Calculated properties

β-Al1.5In0.25Ga0.25O3/β-Al0.75In0.5Ga0.75O3 heterojunction, strained to β-Al1.5In0.5O3 (001) | a dielectric-dependent hybrid + SOC (remark: this method failed a lab check: barrier for holes) | hole barrier from the first layer into the second: -0.402 eV
CaPd3Bi [Imma] | r²SCAN | quadrupole coupling size (Bi): 346 MHz | highest NQR line (Bi): 56.8 MHz